r2SCAN gives Re3N in P-6m2 a total e–ph coupling constant of 0.49, a partial λ of the lowest three phonon branches relative to λ_tot of 35 %, a superconducting Tc of 1.7 K, a superconducting Tc from anisotropic theory of 1.9 K, a critical temperature Tc estimated with McMillan's equation of 1.9 K and an Allen–Dynes Tc of 2.0 K.
r2SCAN gives Ru5Si3 in Pbam a total e–ph coupling constant of 0.69, a partial λ of the lowest three phonon branches relative to λ_tot of 27 %, a superconducting Tc of 4.2 K, a superconducting Tc from anisotropic theory of 4.5 K, a critical temperature Tc estimated with McMillan's equation of 4.7 K and an Allen–Dynes Tc of 4.9 K.
PBEsol predicts that Fe2Co in Cmmm has a minority-spin electron-phonon coupling constant λ of 0.18 and a minority-spin transport electron-phonon coupling constant of 0.19.
r2SCAN predicts that Ti2CN in R-3m has a total e–ph coupling constant of 0.46, a partial λ of the lowest three phonon branches relative to λ_tot of 33 %, a superconducting Tc of 2.0 K, a superconducting Tc from anisotropic theory of 2.4 K, a critical temperature Tc estimated with McMillan's equation of 2.3 K and an Allen–Dynes Tc of 2.3 K.
r2SCAN predicts that Sc3Sb2Te in P63/mmc has a total e–ph coupling constant of 0.15, a partial λ of the lowest three phonon branches relative to λ_tot of 7 %, a superconducting Tc of 0.00 K, a superconducting Tc from anisotropic theory of 0.00 K, a phonon-enhanced Sommerfeld coefficient of 5.7 mJ/(K² mol of formula units) and a total DOS at the Fermi level (both spins) of 0.35 per eV per atom.
PBEsol+SOC gives Sc2SiTe in R-3m a total e–ph coupling constant of 0.13, a partial λ of the lowest three phonon branches relative to λ_tot of 25 %, a superconducting Tc of 0.00 K, a superconducting Tc from anisotropic theory of 0.00 K, a phonon-enhanced Sommerfeld coefficient of 2.2 mJ/(K² mol of formula units) and a total DOS at the Fermi level (both spins) of 0.20 per eV per atom.
PBEsol predicts that CrCoPt2 in P4/mmm has a minority-spin electron-phonon coupling constant λ of 0.037 and a minority-spin transport electron-phonon coupling constant of 0.039.
r2SCAN gives PrRh3C in Pm-3m a total e–ph coupling constant of 0.25, a partial λ of the lowest three phonon branches relative to λ_tot of 27 %, a superconducting critical temperature Tc in the absence of 4f moments of 0.00 K, a SC transition temperature including gap anisotropy in the absence of 4f moments of 0.00 K, a phonon-enhanced Sommerfeld coefficient of 2.1 mJ/(K² mol of formula units) and a total DOS at the Fermi level (both spins) of 0.14 per eV per atom.